Calculated properties

Q: What does r2SCAN meta-GGA give for the (331) face of VFeSb [#216]?
A: The surface energy σ is 1.59 J/m^2.